Compound, Space group, System, Theory, Remark, Result
a-Ga17Sn5As7Se71 (at.%), -, -, r2SCAN, a learned potential made the glass, static dielectric constant ε0 12.713
Pt5Zn, No. 65, -, HSE06, -, volume per atom 15 Å³/atom
CoF2, Pbcn, -, r2SCAN+U, -, elastic tensor component C44 33.5 GPa; elastic tensor component C55 46.9 GPa; elastic tensor component C66 56.1 GPa
Mn5Co6Al, No. 65, (010) surface, r2SCAN, -, surface energy σ 2.4 J m-2
HfTiB3, No. 63, -, r2SCAN, -, average Bader volume of Hf 11.2 Å3; average Bader volume of Ti 10.1 Å3; average Bader volume of B 9.9 Å3
Ba3LaS4, No. 65, -, r2SCAN+rVV10, -, unscreened plasma frequency 3.06 eV; √⟨v_F²⟩ 6.32 ×10⁵ m/s; ρλ 33.3 ×10⁻¹⁶ Ω m²; smallest principal plasma frequency 2.90 eV; maximum Drude plasma frequency 3.15 eV; electrical resistivity times electron mean free path (ρ·λ) for transport along the best axis 31.1 ×10⁻¹⁶ Ω m²
Rb2GeCl2F4, No. 12, -, r2SCAN, -, Vzz(Rb) -3.71 ×10²¹ V/m²; asymmetry parameter of the electric field gradient at Rb 0.43; absolute value of eQV_zz/h at the rubidium nucleus 12.0 MHz; highest Rb NQR frequency 6.17 MHz; Vzz(Ge) 6.97 ×10²¹ V/m²; asymmetry parameter of the electric field gradient at Ge 0.17
"a-SiO2–TiO2–TeO2 (35 mol% SiO2, 7 mol% TiO2, 58 mol% TeO2)", -, -, r2SCAN+rVV10, a learned potential made the glass, average Born effective charge of O -2.02 e; average Born effective charge of Si 3.72 e; average Born effective charge of Te 4.20 e; average Born effective charge of Ti 4.49 e